Within rev-vdW-DF2, monoclinic SnGeSe2 (P2_1/m, no. 11) is found to have a unit cell volume of 204.7 Å³, a number of formula units Z of 2 and a volume per atom of 25.59 Å³.

orthorhombic La4SbS3 (Pmmm, no. 47) was studied in DFT (PBEsol), where its conventional cell volume equals 214.5 Å³ and its number of atoms in the cell equals 8.

Within PET-MAD-S 1.6 (machine-learned potential), alpha-tungstic oxide (P4/nmm, no. 129) is found to have a cell volume of 111.1 Å³ and a number of formula units Z of 2.

Within r2SCAN meta-GGA, rhombohedral HfZn3Ga3 (R-3m, no. 166) is found to have a cell volume V (hexagonal axes) of 371.8 Å³ and a number of atoms in the cell of 21.

Zr4WC4 (I4/m) was studied in r2SCAN meta-GGA, where its unit cell volume (18 atoms) equals 246.1 Å³ and its volume per atom equals 13.67 Å³.

Within SevenNet-0 (machine-learned potential), tetragonal Ti2VPd12 (I4/m, no. 87) is found to have a unit-cell volume (30 atoms) of 454.7 Å³.

Within r2SCAN+rVV10, rhombohedral Ba3SeO6 (R-3, no. 148) is found to have a volume of the unit cell (hexagonal axes) of 469.6 Å³ and a number of atoms in the cell of 30.

tetragonal CoNi2OsRh2Pt3 (I4mm, no. 107) was studied in r2SCAN meta-GGA, where its volume of the conventional unit cell (Z = 2) equals 241.4 Å³.

tetragonal K3RuO3 (P4_2/mnm, no. 136) was studied in r2SCAN meta-GGA, where its unit cell volume equals 511.8 Å³ and its number of formula units Z equals 4.

Within DFT (PBEsol), MgRhN (P4/mmm) is found to have a unit cell volume of 36.43 Å³, a number of formula units Z of 1 and a volume per atom of 12.14 Å³.

Within PET-OMAD-S (machine-learned potential), Al4NPAs2 (Pmm2) is found to have a cell volume V of 147.5 Å³ and a number of atoms in the cell of 8.

Within AM05, Rb2KTaNb2O9 (P3m1) is found to have a cell volume of 197.8 Å³, a number of atoms in the cell of 15 and a volume per atom of 13.19 Å³.

face-centered cubic gold was studied in PET-MAD-S 1.6 (machine-learned potential), where its unit cell volume (4 atoms) equals 71.27 Å³.

Within r2SCAN meta-GGA, K2Ir2TeSe3 (Cm) is found to have a volume of the conventional unit cell (16 atoms) of 388.3 Å³.

Within PET-MAD-S 1.6 (machine-learned potential), trigonal Rb2Pb2PAs (P3m1, no. 156) is found to have a unit cell volume of 206.6 Å³ and a number of formula units Z of 1.

Within r2SCAN+U, Sr3MnAsF5 (R-3m) is found to have a volume of the unit cell (hexagonal axes) of 1106 Å³ and a number of formula units Z of 6.

rhombohedral KNbI3Br3 (R3m, no. 160) was studied in r2SCAN+rVV10, where its unit cell volume (hexagonal axes, Z = 3) equals 961.7 Å³ and its volume per atom equals 40.07 Å³.

Within PET-OMAD-S (machine-learned potential), cubic LiNbIrTl (F-43m, no. 216) is found to have a conventional cell volume (16 atoms) of 256.2 Å³ and a volume per atom of 16.01 Å³.

Pb2TiVO6 (P4/mmm) was studied in DFT (PBEsol), where its unit cell volume (Z = 1) equals 117.3 Å³.

Within r2SCAN+rVV10, CsCl-type cesium fluoride (Pm-3m, no. 221) is found to have a unit cell volume (2 atoms) of 46.52 Å³.

Within r2SCAN+rVV10, G-lanthanum disilicate (P2_1/c, no. 14) is found to have a cell volume V of 622.2 Å³ and a number of formula units Z of 4.

Within DFT (PBEsol), NiAs-type cobalt arsenide is found to have a unit cell volume (Z = 2) of 52.89 Å³.

Within DFT (PBEsol), cubic La3CaAu (Pm-3m, no. 221) is found to have a conventional cell volume (5 atoms) of 198.9 Å³.

triclinic C10H8Br2Cl2N2Pd (P-1, no. 2) was studied in HSE06+D3(BJ), where its unit-cell volume equals 344.0 Å³ and its number of atoms in the cell equals 25.